Task: estimate the PET-OMat-S (machine-learned potential) result for rhombohedral In2Al3P4Sb (R3m, No. 160) (ε_biax = +2% in the (11-20) plane).
Answer: frequency of the lowest Γ-point optical mode (negative values denote imaginary frequencies) 41.06 1/cm

Q: What does r2SCAN give for TiAl3-type NbGa3 ([001] axis strained uniaxially by -0.8%)?
A: The frequency of the lowest Γ-point optical mode (negative values denote imaginary frequencies) is 89.51 1/cm.

Task: estimate the r2SCAN result for Sc2In2AlN5 (R3m) (at 2 GPa).
Answer: frequency of the lowest Γ-point optical mode (negative values denote imaginary frequencies) 87.78 1/cm, orientationally averaged electronic relative permittivity εr,∞ 7.592, orientationally averaged refractive index in the long-wavelength limit 2.755 and birefringence (ne − no) -0.029

Q: What does r2SCAN give for HfGeO4 (I41/a) (-1.2% uniaxial strain along [100])?
A: The frequency of the lowest Γ-point optical mode (negative values denote imaginary frequencies) is 142.9 1/cm, the orientationally averaged electronic relative permittivity εr,∞ is 4.330 and the orientationally averaged refractive index in the long-wavelength limit is 2.081.

Q: What does PET-OMAD-S (machine-learned potential) give for orthorhombic Mg2Cd3ZnS6 (C222, No. 21)?
A: The frequency of the lowest Γ-point optical mode (negative values denote imaginary frequencies) is 55.94 1/cm, the isotropic average of the lattice thermal conductivity tensor at 300 K is 8.043 W m⁻¹ K⁻¹ and the isotopically pure lattice thermal conductivity κ_pure at 300 K, averaged over x, y and z is 8.279 W m⁻¹ K⁻¹.

Task: estimate the PET-OMAD-S (machine-learned potential) result for monoclinic Sn4S2SeTe (Cm, No. 8).
Answer: frequency of the lowest Γ-point optical mode (negative values denote imaginary frequencies) 14.24 1/cm

Task: estimate the PET-OMAD-S+D3(BJ) (machine-learned potential) result for monoclinic La4Te3SeS3 (C2, No. 5).
Answer: frequency of the lowest Γ-point optical mode (negative values denote imaginary frequencies) -37.76 1/cm

Task: estimate the r2SCAN+D3(BJ) result for 1T-TaSe2 (P-3m1) (+1.6% uniaxial strain along [11-20]).
Answer: frequency of the lowest Γ-point optical mode (negative values denote imaginary frequencies) 151.4 1/cm